Computed values

HSE06 predicts that Cs2TlRhF6 (Fm-3m) has a volume of the unit cell of 807.4 Å³ and a number of formula units Z of 4.
LDA gives Sr2CoAuC (P4/mmm, tetragonal) a volume of the unit cell of 101.5 Å³ and a number of formula units Z of 1.
PBE gives BaCrSb2 (I4/mmm, tetragonal) a volume of the unit cell of 484.0 Å³ and a number of formula units Z of 4.
EAM (force field) predicts that Cu4Ni (C2/m, monoclinic) has a volume of the unit cell (Z = 2) of 116.6 Å³.